AlNiCo (I4mm, no. 107) by PBEsol (remark: another spin order may be lower) => total magnetic moment per formula unit 0.76 μB
CsSrI3 (P63/mmc) by r²SCAN+rVV10 => total magnetic moment per formula unit 0.00 μB
Cs2SnTe2Se (C2/m) by r²SCAN+rVV10 => total magnetic moment per formula unit 0.00 μB
Sr4TlPb3 (Im-3m) by r2SCAN => total magnetic moment per formula unit 0.00 μB
ScHfPt6 (P63/mmc) by r2SCAN => total magnetic moment per formula unit 0.00 μB